DFT results

cubic PdBi₃ [Im3̄] was studied in r2SCAN+rVV10, where its unit cell volume equals 949.8 Å³, its number of atoms in the cell equals 32 and its volume per atom equals 29.68 Å³.